Computed values

CuTi2SbO6 (P-3); r2SCAN+rVV10; total moment μ_tot: 0.00 μB per formula unit